Calculated properties

- magnesium carbonate (space group P321): r2SCAN (remark: signs depend on the cell's orientation) second-order NLO tensor element d11 0.60 pm/V
- HgBeSe2 (space group I-42d): r2SCAN (remark: signs depend on the cell's orientation) second-order NLO tensor element d14 48.3 pm/V
- NH4BePO4 (space group Pna21): r2SCAN (remark: signs depend on the cell's orientation) second-order NLO tensor element d32 0.40 pm/V, second-order NLO tensor element d33 -0.26 pm/V, second-order NLO tensor element d31 0.22 pm/V
- Ba3GeO5 (space group P-43m): r2SCAN (remark: signs depend on the cell's orientation) second-order NLO tensor element d14 6.05 pm/V